Simulation summary

Crystal	Space group	Theory	Magnetisation [T]	Spin polarisation at Fermi level [%]
IrBiBa2O6	No. 225	DFT (r2SCAN)	0.15	-100